DFT results

Calculations on the Hf-In compound Hf5In [P-62m] with DFT-PBEsol yield a conventional cell volume (Z = 1) of 128.3 Å³.